Hf5RhSb2 in I4/mcm
functional: DFT-r2SCAN
Hf–Hf nearest-neighbor distance: 2.78 Å
Rh–Rh nearest-neighbor distance: 2.78 Å
shortest Hf–Rh bond length: 2.79 Å
shortest Hf–Sb bond length: 2.89 Å

monoclinic Sc2Pt2GaGe3 in Cm, #8
functional: DFT-r2SCAN
shortest Pt–Ge bond length: 2.52 Å
Ge–Ge nearest-neighbor distance: 2.54 Å
shortest Pt–Ga bond length: 2.60 Å
shortest Sc–Pt bond length: 2.75 Å
shortest Sc–Ge bond length: 2.79 Å

tetragonal Ta2NbMn in P4/mmm, #123
functional: DFT-r2SCAN
shortest Ta–Mn bond length: 2.68 Å
shortest Ta–Nb bond length: 2.84 Å

monoclinic Rb3Cu2PuCl9 in C2/m, #12
functional: r²SCAN+rVV10
shortest Cu–Cl bond length: 2.36 Å
shortest Pu–Cl bond length: 2.65 Å
shortest Rb–Cl bond length: 3.35 Å

orthorhombic In4Se3 in Pnnm, #58
functional: r²SCAN+rVV10
shortest In–Se bond length: 2.64 Å
In–In nearest-neighbor distance: 2.77 Å

tetragonal Ba4Hf3O10 in I4/mmm, #139
functional: DFT-r2SCAN
shortest Hf–O bond length: 2.08 Å
shortest Ba–O bond length: 2.66 Å

rhombohedral BaGa2Sb2 in R-3m, #166
functional: r²SCAN+rVV10
Ga–Ga nearest-neighbor distance: 2.43 Å
shortest Ga–Sb bond length: 2.73 Å
shortest Ba–Sb bond length: 3.47 Å

hexagonal ErRhSn in P-62m, #189
functional: DFT-r2SCAN
shortest Rh–Sn bond length: 2.73 Å
shortest Er–Rh bond length: 2.96 Å

rhombohedral Tl3TeO3F3 in R3m, #160
functional: DFT-r2SCAN
shortest Te–O bond length: 1.85 Å
shortest Te–F bond length: 1.98 Å
shortest Tl–O bond length: 2.59 Å

hexagonal YMn6AlGe5 in P-6m2, #187
functional: DFT-r2SCAN
Ge–Ge nearest-neighbor distance: 2.53 Å
shortest Mn–Ge bond length: 2.55 Å
shortest Mn–Al bond length: 2.58 Å
shortest Y–Ge bond length: 2.88 Å

tetragonal Pd2ZnAl3 in P4/mmm, #123
functional: DFT-r2SCAN
shortest Pd–Al bond length: 2.62 Å
shortest Zn–Al bond length: 2.68 Å

ZnSO4 in Pnma
functional: DFT-r2SCAN
shortest S–O bond length: 1.47 Å
shortest Zn–O bond length: 1.97 Å

orthorhombic K2TiF5 in Pnma, #62
functional: r²SCAN+U
shortest Ti–F bond length: 1.91 Å
shortest K–F bond length: 2.68 Å

cubic CuSc2Se4 in Fd-3m, #227
functional: DFT-r2SCAN
shortest Cu–Se bond length: 2.41 Å
shortest Sc–Se bond length: 2.69 Å

monoclinic Hf3Pd7 in C2/m, #12
functional: DFT-r2SCAN
shortest Hf–Pd bond length: 2.73 Å

orthorhombic RbCeCoF6 in Imma, #74
functional: r²SCAN+U
shortest Co–F bond length: 2.02 Å
shortest Ce–F bond length: 2.34 Å
shortest Rb–F bond length: 3.00 Å

Zr4NiPt in I422
functional: DFT-r2SCAN
shortest Ni–Pt bond length: 2.66 Å
shortest Zr–Pt bond length: 2.81 Å

WO3 in P-421m
functional: DFT-r2SCAN
shortest W–O bond length: 1.74 Å

tetragonal Ba3Ag2Zn in P4/mmm, #123
functional: DFT-r2SCAN
shortest Ba–Zn bond length: 3.52 Å
shortest Ba–Ag bond length: 3.54 Å

NaBaInS3 in Cmcm
functional: r²SCAN+rVV10
shortest In–S bond length: 2.42 Å
shortest Na–S bond length: 2.78 Å
shortest Ba–S bond length: 3.22 Å

monoclinic Ca2Rh2Ge in C2/c, #15
functional: DFT-r2SCAN
shortest Rh–Ge bond length: 2.46 Å
shortest Ca–Rh bond length: 2.98 Å

Ni9Ga2Sn in P4/mmm
functional: DFT-r2SCAN
shortest Ni–Ga bond length: 2.49 Å
Ni–Ni nearest-neighbor distance: 2.49 Å
shortest Ni–Sn bond length: 2.55 Å

tetragonal Sc4Fe3Al16 in P4/mmm, #123
functional: DFT-r2SCAN
shortest Fe–Al bond length: 2.31 Å
Al–Al nearest-neighbor distance: 2.63 Å
shortest Sc–Al bond length: 2.93 Å

tetragonal La2TiAu3Al4 in P-4m2, #115
functional: DFT-r2SCAN
shortest Au–Al bond length: 2.58 Å
shortest Ti–Al bond length: 2.68 Å
shortest La–Al bond length: 3.31 Å